* I4/mmm WSi₂(101) deposited on P4₂/mnm MnO₂(110): r2SCAN+rVV10 with HSE06 band edges (remark: this method failed a lab check: a barrier's change between two metals on one substrate) electron barrier 0.27 eV, hole barrier 1.50 eV
* ZrCo contact to ZnO(0001): r2SCAN with HSE06 band edges (remark: this method failed its lab check) electron barrier -0.77 eV, hole barrier 3.27 eV